First-principles data

According to r2SCAN+rVV10, CdAs$_2$ in No. 98 has a phonon contribution to the Helmholtz free energy (T = 50 K) of 26 meV/atom, a phonon contribution to the Helmholtz free energy (T = 100 K) of 20 meV/atom, a phonon contribution to the Helmholtz free energy (T = 200 K) of -4 meV/atom, a phonon contribution to the Helmholtz free energy (T = 298 K) of -40 meV/atom, a phonon contribution to the Helmholtz free energy (T = 600 K) of -191 meV/atom and a phonon contribution to the Helmholtz free energy (T = 1000 K) of -451 meV/atom.
At the hybrid DFT (HSE06) level, As on the Se site in wurtzite BeSe in No. 186 (remark: further charges may be stable) shows a (0/-) defect level above the top of the valence band of 0.79 eV and a (0/-) defect level below the bottom of the conduction band of 3.33 eV.
According to DFT (r2SCAN), LiBiF6 in P312 has a lowest q = 0 optical phonon frequency ν$_{opt}$ (minus sign if imaginary) of 116.5 cm-1.
According to AMSET without the carriers' screening of phonons (r2SCAN's bands fitted to HSE06's, with spin-orbit coupling), Na2ZnPbSn4 in Cc has a p-type Seebeck coefficient S (10¹⁹ cm⁻³, 600 K, AMSET) of 289 μV K⁻¹ and an inverse hole lifetime due to polar phonons in the impurity-free crystal at 600 K of 20.3 per ps.
At the DFT (r2SCAN) level, Pt$_5$Rh$_6$Ru in No. 71 shows a DOS at E$_F$ of 1.41 per eV per atom.
At the DFT (r2SCAN) level, nickelphosphide (Ni$_3$P) (calculated at 600 K) shows a median MFP of heat-carrying phonons of 10 nm, a median group velocity of heat-carrying phonons of 2.6 km/s and a median phonon lifetime (heat-carrying modes) of 3.0 ps.
At the r2SCAN+rVV10 level, AgLaSe$_2$ in No. 19 shows an effective hole mass parallel to b of 0.61 m0, a m$_h$* (∥ c) of 0.82 m0 and a hole mass along the a-axis of 0.99 m0.
At the r2SCAN with HSE06 band edges level, Se on the Te site in marcasite-type RuTe$_2$ (optimal growth conditions for forming the defect) shows a formation energy in the +2 charge state with the Fermi level at the valence band maximum of 1.26 eV and a formation energy in the 0 charge state with the Fermi level at the valence band maximum of 0.28 eV.